* C3HfTa2 in P-3m1, trigonal: GGA-PBEsol volume of the conventional unit cell (12 atoms) 159.9 Å³
* AlAs2B3N2 in Cm, monoclinic: TM volume of the conventional unit cell (16 atoms) 173.7 Å³
* AgCo6Ni in P4/mmm, tetragonal: DFT-LDA volume of the conventional unit cell 86.30 Å³, number of formula units Z 1
* Cd3HgS3Te in R3m, rhombohedral: LC-ωPBE volume of the conventional unit cell (hexagonal axes) 638.4 Å³, number of formula units Z 3
* zinc-blende BP: r2SCAN+D3(BJ)-ATM volume of the conventional unit cell 92.51 Å³, number of formula units Z 4
* PbSi7 in R3m, rhombohedral: GGA-PBEsol volume of the conventional unit cell (hexagonal axes) 527.0 Å³, number of formula units Z 3
* TiSiC2 in P63mc: GGA-PBEsol volume of the conventional unit cell (Z = 2) 92.45 Å³
* BiGaO3 in R3c, rhombohedral: PET-OMat-S (machine-learned potential) volume of the conventional unit cell (hexagonal axes) 378.5 Å³, number of atoms in the cell 30
* Al2BaGa2PbSe8 in P422, tetragonal: r2SCAN+rVV10 volume of the conventional unit cell (Z = 1) 381.4 Å³
* CdS4Tm2 in Fd-3m, cubic: optB86b-vdW volume of the conventional unit cell (56 atoms) 1365 Å³
* Mn2STe in Pmc21, orthorhombic: vdW-DF-C09 volume of the conventional unit cell 205.2 Å³, number of formula units Z 2
* C3Nb5TaTe6 in Cm, monoclinic: rVV10 volume of the conventional unit cell 623.4 Å³, number of formula units Z 2
* Ba2LaPt in P4/nmm, tetragonal: vdW-DF3-opt2 volume of the conventional unit cell 342.6 Å³, number of atoms in the cell 8, volume per atom 42.83 Å³
* AuPt in Pmmn, orthorhombic: GGA-PBEsol volume of the conventional unit cell 63.99 Å³, number of atoms in the cell 4
* Rh2O3(II)-type Fe2O3 in Pbcn: GGA-PBEsol (remark: doubtful) volume of the conventional unit cell (20 atoms) 163.0 Å³
* GeZn8 in I4/mmm, tetragonal: PET-MAD-S 1.6 (machine-learned potential) volume of the conventional unit cell (Z = 2) 267.8 Å³
* Se10TaV3 in Pm, monoclinic: HSE06+D3 volume of the conventional unit cell 425.5 Å³, number of formula units Z 1
* Al2GaN6Sc3 in P-3m1, trigonal: vdW-DF2 volume of the conventional unit cell (12 atoms) 128.0 Å³
* Al3InPSb3 in R3m, rhombohedral: MS0 volume of the conventional unit cell (hexagonal axes, 24 atoms) 688.5 Å³
* AsBaCs in P4/nmm, tetragonal: PET-OMAD-S (machine-learned potential) volume of the conventional unit cell (6 atoms) 264.0 Å³
* Ge3Si3Sn2 in P3m1, trigonal: PET-OMAD-S (machine-learned potential) volume of the conventional unit cell 195.3 Å³, number of atoms in the cell 8
* Cs2Li2PtO4 in C2/m: r²SCAN volume of the conventional unit cell (18 atoms) 262.7 Å³
* Ga4GeO4 in I-4, tetragonal: r²SCAN volume of the conventional unit cell (Z = 2) 280.8 Å³
* AlO6TiY2 in P4/mmm, tetragonal: SevenNet-l3i5 (machine-learned potential) volume of the conventional unit cell 110.1 Å³, number of atoms in the cell 10